Within r2SCAN+rVV10, YGdRb2Se4 (P-3m1, No. 164) is found to have a maximum spin moment within an atomic sphere of 6.99 μ_B.

Co3ZnGe2 (P6/mmm, No. 191) was studied in MACE-MPA-0 (machine-learned potential), where its elastic tensor component C44 equals 68.67 GPa, its isotropic Poisson ratio (VRH) equals 0.285, its polycrystalline P-wave velocity equals 5.712 km/s, its polycrystalline transverse sound velocity equals 3.133 km/s and its θ_D from elastic constants equals 430.6 K.

Within BEEF-vdW, Zr4Ir (I4/m) (species: H2, start: crystal) is found to have a gravimetric H2 uptake in the first step of 0.36 %.

Within r2SCAN-L, ThSiSe (I4/mmm, No. 139) is found to have a density of states within about 0.2 eV of the Fermi energy of 0.130 states/eV per atom.

Cobalt at the gallium position (CoGa) in Ga6Sr5O14 (P2_1/c, No. 14) (4e Wyckoff site, (x, y, z) = (0.1, 0.73, 0.74)) was studied in HSE06, where its (0/+1) CTL above the VBM equals 1.05 eV, its (0/+1) CTL below the CBM equals 3.71 eV, its (−1/0) CTL above the VBM equals 2.87 eV and its (−1/0) CTL below the CBM equals 1.90 eV.

Ag8Se6S (Pm-3) was studied in r2SCAN+rVV10, where its energy above the convex hull equals 92 meV per atom, its cohesive energy of the solid equals 2.99 eV per atom and its density equals 6.31 g/cm^3.

Within r2SCAN+D3(BJ), IrFr3F6(110) (Fm-3m, No. 225) (slab thickness = 10.2 Å) is found to have a surface ionization potential of 3.72 eV.

Sr4LiSi4N8F(110) (P4nc, No. 104) (top layer half a layer of N, then Si) was studied in r2SCAN, where its outward displacement of the outermost N atoms relative to the slab centre equals -0.36 Å.